DFT results

DFT-HSE06 gives Zn-site Cd (Cd_Zn) in non-crystalline InGaZnO (atomic ratio In:Ga:Zn:O = 14.3:14.3:14.3:57.1) (remark: this method failed its lab check; a learned potential made the glass) a std. dev. of the +1/0 charge transition level (above VBM, over sites) of 0.20 eV.
DFT-HSE06 predicts that Zr-site As (As_Zr) in non-crystalline ZrO (atomic ratio Zr:O = 33.3:66.7) (remark: this method failed its lab check; a learned potential made the glass) has a std. dev. of the +1/0 charge transition level (above VBM, over sites) of 0.24 eV, a std. dev. of the 0/-1 charge transition level (above VBM, over sites) of 0.33 eV and a std. dev. of the +1/-1 charge transition level (above VBM, over sites) of 0.25 eV.
DFT-HSE06 predicts that Ti-site Ga (Ga_Ti) in non-crystalline SrTiO (atomic ratio Sr:Ti:O = 20:20:60) (remark: this method failed its lab check; a learned potential made the glass; the carrier often lies away from the defect) has a std. dev. of the -1/-2 charge transition level (above VBM, over sites) of 0.12 eV and a std. dev. of the -2/-3 charge transition level (above VBM, over sites) of 0.36 eV.
DFT-HSE06 gives Y-site Gd (Gd_Y) in non-crystalline YO (atomic ratio Y:O = 40:60) (remark: this method failed its lab check; a learned potential made the glass) a std. dev. of the +1/0 charge transition level (above VBM, over sites) of 0.21 eV.
DFT-HSE06 predicts that Si-site P (P_Si) in non-crystalline LaSiO (atomic ratio La:Si:O = 18.2:18.2:63.6) (remark: this method failed its lab check; a learned potential made the glass) has a std. dev. of the +1/-1 charge transition level (above VBM, over sites) of 0.23 eV.